Simulation summary

| formula | space group | method | result |
|---|---|---|---|
| Cr3Si-type Nb3Al | - | BEEF-vdW | cell volume V (Z = 2) 140.6 Å³ |
| YSc2ZrN4 | P2/m | r2SCAN meta-GGA | unit cell volume (Z = 1) 98.40 Å³ |
| CaNiMoO4(O2) | P-1, no. 2 | r²SCAN+U | unit-cell volume 845.3 Å³; number of atoms in the cell 72 |
| C36H26Br2N2O8 | P-1, no. 2 | r²SCAN+rVV10 | unit cell volume (Z = 1) 740.0 Å³ |
| Cd6SSe5 | C2/m | PET-OMAD-S (machine-learned potential) | volume of the conventional unit cell 525.2 Å³; number of formula units Z 2; volume per atom 21.88 Å³ |
| Zr2TaZn | Pmmm, no. 47 | r2SCAN meta-GGA | unit-cell volume (4 atoms) 77.88 Å³ |
| AlGaBi2V4O16 | P1, no. 1 | PET-MAD-S 1.6+D3(BJ) (machine-learned potential) | cell volume V 271.2 Å³; number of atoms in the cell 24; volume per atom 11.30 Å³ |
| MgGeO3 | R3c | r²SCAN+U | cell volume (hexagonal axes, Z = 6) 283.5 Å³ |
| NiAsS | Pca21, no. 29 | r2SCAN meta-GGA | unit cell volume (12 atoms) 182.6 Å³ |
| AcSnO2Br | I4mm, no. 107 | r2SCAN meta-GGA | volume of the conventional unit cell 221.7 Å³; number of atoms in the cell 10 |
| AgO2 | Cmcm | r²SCAN+rVV10 | unit cell volume (12 atoms) 137.9 Å³; volume per atom 11.49 Å³ |
| L21 ZrCo2Ga | - | rMS-RPBEl | cell volume (16 atoms) 219.7 Å³ |
| Ru9Ir | P-6m2 | r2SCAN meta-GGA | cell volume 136.2 Å³; number of atoms in the cell 10 |
| In3AlN2Sb2 | Cmm2, no. 35 | GGA-PBE | conventional cell volume (16 atoms) 365.5 Å³ |
| Ti3NbP5 | C2/m, no. 12 | r²SCAN+rVV10 | unit-cell volume 606.2 Å³; number of atoms in the cell 36 |
| TaNbMo2P4 | Amm2, no. 38 | r²SCAN+SOC | unit cell volume (16 atoms) 242.2 Å³; volume per atom 15.14 Å³ |
| ScSnCl5 | Immm | PET-MAD-S 1.6 (machine-learned potential) | unit cell volume 427.4 Å³; number of atoms in the cell 14; volume per atom 30.53 Å³ |
| ordered Si0.5Ge0.5 | P4122, no. 91 | GGA-PBEsol | unit-cell volume (8 atoms) 170.3 Å³ |
| Pb2(BO3)F | P63/m, no. 176 | r2SCAN meta-GGA | cell volume V 675.4 Å³; number of atoms in the cell 42 |
| YNi3B2 | P6/mmm, no. 191 | r2SCAN meta-GGA | conventional cell volume 66.20 Å³; number of atoms in the cell 6; volume per atom 11.03 Å³ |
| TaMo3 | Immm, no. 71 | r2SCAN meta-GGA | unit cell volume 129.6 Å³; number of formula units Z 2; volume per atom 16.20 Å³ |
| beta-Ge3N4 | - | MACE-MPA-0 (machine-learned potential) | cell volume V (14 atoms) 177.3 Å³; volume per atom 12.66 Å³ |
| Cu2HgSnSeTe3 | Cm, no. 8 | MACE-MPA-0 (machine-learned potential) | unit cell volume 477.5 Å³; number of formula units Z 2 |
| Au3In5Sn3Sb | Amm2, no. 38 | DFT-LDA | unit cell volume (24 atoms) 600.9 Å³ |